With r²SCAN, we obtain for Ni₂Sn₂Sr [P4/nmm] an electrons per atom (filled shells, Ni 3d) of 9.0, a band centre from the Fermi level (filled shells, Ni 3d) of -1.65 eV, an electrons per atom (filled shells, Sn 5s) of 1.5, a band centre from the Fermi level (filled shells, Sn 5s) of -7.58 eV, an electrons per atom (filled shells, Sn 5p) of 3.2 and a band centre from the Fermi level (filled shells, Sn 5p) of -2.78 eV.

With r²SCAN, we obtain for Sr2Al2Ge2P [C2/m] an absorption of a small sphere in water (400 to 700 nm) of 12 μm²/μm³ and an absorption of a small sphere in water (700 to 1350 nm) of 4.1 μm²/μm³.

With r²SCAN, we obtain for BMgSc [P-3m1] a states at the Fermi level of 0.66 per eV per atom.

With r²SCAN with HSE06 band edges, we obtain for the Hᵢ defect in Mg₃O₄Zn [P-43m] a unpaired electrons (charge +1) of 0.00, a unpaired electrons (charge 0) of 1 and a unpaired electrons (charge -1) of 0.00.

With r²SCAN, we obtain for CeGe₁₂Pt₄ [Im-3] an electrons per atom (filled shells, Ce 5d) of 2.0, a band centre from the Fermi level (filled shells, Ce 5d) of -2.86 eV, an electrons per atom (filled shells, Ce 4f) of 1.2, a band centre from the Fermi level (filled shells, Ce 4f) of -0.45 eV, an electrons per atom (filled shells, Pt 5d) of 8.9 and a band centre from the Fermi level (filled shells, Pt 5d) of -3.88 eV.

Calculations on the Br₂ClINb (20-1) surface [C2/m] with r²SCAN+rVV10 yield a surface energy of 0.12 J/m2.

Calculations on ISeZr [Pmmn] with r²SCAN+rVV10 yield an interband ε2 (3 eV) of 5.4 and an interband ε2 (5 eV) of 6.1.

Calculations on the V_{Cd} defect in CdTe₂Zn [Cm] (Wyckoff position 2a at (0.24, 0, 0.74), chemical potentials most favourable to the defect) with r²SCAN+rVV10 with HSE06 band edges yield a formation energy with Fermi level at valence band top (charge +2) of 1.68 eV, a formation energy with Fermi level at valence band top (charge +1) of 1.96 eV, a formation energy with Fermi level at valence band top (charge 0) of 1.84 eV, a formation energy with Fermi level at valence band top (charge -1) of 2.04 eV and a formation energy with Fermi level at valence band top (charge -2) of 2.53 eV.

With r²SCAN, we obtain for Al₄MgNi₁₅ [P4/mmm] a field gradient Vzz (Mg) of 0.16 ×10²¹ V/m², a field gradient's asymmetry (Mg) of 0.00, a quadrupole coupling size (Mg) of 0.787 MHz and a highest NQR line (Mg) of 0.236 MHz.

Calculations on As₄CdGa₄S [R3m] with r²SCAN yield an energy above hull of 7 meV/atom, a cohesive energy of 3.20 eV/atom and a density of 5.17 g/cm³.

With r²SCAN, we obtain for Ca2AgO3 [C2/m] a shear modulus of 58.4 GPa, a Young's modulus of 148 GPa, a Poisson ratio of 0.27, a density of 4.85 g/cm³, a hydrostatic bulk modulus of 102 GPa and a universal anisotropy index of 0.69.

With r²SCAN, we obtain for the GeO₆Te₂ (001) surface [P2₁/c] (outermost layer O, subsurface Te) a filled surface states above valence top of 0.74 eV and a tensile surface stress averaged over directions of 0.3 N/m.

Calculations on Ba₃O₁₃P₄ [P-1] (300 K) with r²SCAN yield a median speed (heat carriers) of 1.9 km/s.

Calculations on C₄MnNTe₅ [C2/c] with r²SCAN+D3(BJ) yield a density of states within about 0.4 eV of the Fermi level of 0.353 states/eV per atom and a spin polarisation near the Fermi level of 1.27 %.

Calculations on As₄GaIn₃ [P-4m2] (biaxial ε_∥ = -0.75%, (110) plane) with r²SCAN yield a lowest optical phonon at the zone centre (negative if imaginary) of 48.27 cm⁻¹.

With r²SCAN, we obtain for MgSbZr [I4/mmm] a calculated band gap of 0.00 eV.

Calculations on 1L-HfSeS/1L-MoTeS with HSE06 with r²SCAN's spin-orbit shift yield a calculated lower sheet's gap of 1.49 eV and a calculated upper sheet's gap of 1.41 eV.

With r²SCAN+U, we obtain for Tl2HgNpBr6 [R3] a volume of 42.6 Å³/atom.

Calculations on C₁₂H₁₅N₃O₇S [P2₁] with r²SCAN+rVV10 yield an electron effective mass of 7.70 m_e.

Calculations on electrons in Al2Te5 [C2/m] with r²SCAN+SOC (remark: The undoped crystal's own electrons and holes change the coefficient by 10 μV/K or more up to 10¹⁸ per cm³ at 900 K, and the second set's often at heavier doping and lower temperature too. Those values hang on the gap, and on giving electrons and holes the same relaxation time. r2SCAN usually makes a gap too narrow. HSE06 gives these bands a gap of 1.38 eV) yield a highest power factor over relaxation time (300 K) of 6.3 ×10¹⁰ W/(m K² s), a highest power factor over relaxation time (600 K) of 20 ×10¹⁰ W/(m K² s) and a highest power factor over relaxation time (900 K) of 37 ×10¹⁰ W/(m K² s).

With r²SCAN+rVV10, we obtain for CdHg₂MgSe₄ [I-42m] a gap slope with pressure of 42.7 meV/GPa, a calculated gap slope with log volume of -2.25 eV, a calculated least direct gap slope with log volume of -2.25 eV and a hydrostatic bulk modulus of 52.6 GPa.

Calculations on CrVO4-type O₄PTi [Cmcm] with r²SCAN+U yield a formation energy of -2.88 eV/atom.

Calculations on Nb₂NiRuSn₂ [I-42d] with r²SCAN yield an electron effective mass of 0.71 m_e.

Calculations on AuScTe₂ [Amm2] with r²SCAN+rVV10 yield a wavelength (dip in reflectance) of 400 nm and a reflectance (dip in reflectance) of 42 %.